Computed values

PBEsol predicts that a (0001) slab of Pd2Ag7 (#162) (6.9 Å thick film) has a work function Φ of 4.7 eV.
r2SCAN predicts that a (0 0 1) slab of B11 TiAg has a work function Φ of 4.2 eV.
r2SCAN predicts that a (1 0 0) slab of FeSi-type PtAl (outermost layer PtAl, subsurface PtAl) has a work function Φ of 4.5 eV.
r2SCAN gives a (1 0 0) slab of CoAlSi (#62) (NM calculation) a work function Φ of 4.6 eV.
r2SCAN gives the (001) surface of GdAl (Cmcm) (ending in Gd2Al over Al) a work function Φ of 3.3 eV.
r2SCAN predicts that the (001) surface of ScMgGa2 (P4/mmm) (ending in half a plane of ScMg over 2 Ga) has a work function Φ of 2.8 eV.
PBEsol gives a (3 1 0) slab of TiV5 (#12) a work function Φ of 4.7 eV.
r2SCAN gives a (1 0 2) slab of Ba2TmCu3O6 (#123) (outermost layer a half layer of Tm, subsurface O) a work function Φ of 3.7 eV.
PBEsol predicts that a (0 0 1) slab of ε-Cu3Sn (#59) (4.8 Å thick film) has a work function Φ of 4.6 eV.
r2SCAN+rVV10 predicts that a (1 0 1) slab of La4AsSe3 (#139) (outermost layer LaSe, subsurface LaSe and LaAs) has a work function Φ of 2.3 eV.
BEEF-vdW predicts that a (0001) slab of Ni3Sn4 (#166) (8.7 Å thick film) has a work function Φ of 4.1 eV.
r2SCAN+rVV10 gives a (10-13) slab of CaLaGa4 (#191) a work function Φ of 3.6 eV.